Calculated properties

Formula, Symmetry, Method, Remark, Result
trigonal HfTaNbC₃, No. 156, GGA-PBE, -, unit cell volume 70.14 Å³; number of atoms in the cell 6
orthorhombic BaMg₂O₃, No. 71, r²SCAN, -, volume of the conventional unit cell (12 atoms) 158.6 Å³
orthorhombic HfIrPtNi, No. 47, MACE-MPA-0 (machine-learned potential), -, cell volume V (Z = 1) 60.20 Å³
heazlewoodite (Ni₃S₂), -, PBE+D3, D3 may have made this false, cell volume V (hexagonal axes) 195.4 Å³; number of formula units Z 3
tetragonal ScAgTe₂, No. 113, HSE, -, volume of the conventional unit cell (Z = 2) 214.3 Å³
orthorhombic ZrSiC₂, No. 25, MS2, -, volume of the conventional unit cell 49.67 Å³; number of formula units Z 1
cubic MoAu₇, No. 229, GGA-PBE, -, cell volume V 289.0 Å³; number of formula units Z 2
cubic ScGe₃, No. 221, r²SCAN, -, volume of the unit cell (4 atoms) 72.20 Å³
hexagonal ScZr₂Ga₆, No. 191, r²SCAN, -, cell volume 160.4 Å³; number of formula units Z 1
tetragonal ScZrIr₂, No. 123, HSEsol, -, cell volume 66.92 Å³; number of atoms in the cell 4; volume per atom 16.73 Å³
trigonal Gd₂CN₂O₂, No. 164, SevenNet-l3i5 (machine-learned potential), -, cell volume V 103.8 Å³; number of atoms in the cell 7; volume per atom 14.83 Å³
cubic KB₆, No. 221, PBE0, -, unit-cell volume (7 atoms) 74.41 Å³; volume per atom 10.63 Å³
Ba2Pd3PtTl2In2, C2, r²SCAN, -, cell volume (20 atoms) 507.2 Å³
cubic NbO, No. 221, PET-MAD-S 1.6 (machine-learned potential), -, unit cell volume (6 atoms) 75.63 Å³; volume per atom 12.61 Å³
orthorhombic GaB₃N₂P₂, No. 25, LDA, -, cell volume V (Z = 1) 102.2 Å³
orthorhombic ZrNb₂, No. 69, GGA-PBE, -, unit-cell volume (Z = 4) 235.3 Å³; volume per atom 19.61 Å³
rhombohedral Gd₆WO₁₂, No. 148, r²SCAN, -, unit cell volume (hexagonal axes) 803.1 Å³; number of formula units Z 3; volume per atom 14.09 Å³
rock-salt ScN, Fm-3m, PW91, -, volume of the conventional unit cell (Z = 4) 91.56 Å³
rhombohedral CdSn₂As₂, No. 166, optB86b-vdW, -, "volume of the unit cell (hexagonal axes, Z = 3) 372.3 Å³"
RbSbSe2, P-1, r²SCAN+rVV10, -, unit cell volume 519.8 Å³; number of formula units Z 4
cubic Na₂AlOsO₆, No. 225, r²SCAN, -, unit cell volume (40 atoms) 418.0 Å³
tetragonal BeCdGe₂As₄, No. 121, optPBE-vdW, -, unit cell volume 375.7 Å³; number of formula units Z 2; volume per atom 23.48 Å³
orthorhombic HfGaAl, No. 51, r²SCAN+SOC, -, unit cell volume 103.0 Å³; number of formula units Z 2
wurtzite InSb, P63mc, GGA-PBEsol, -, cell volume V 138.0 Å³; number of formula units Z 2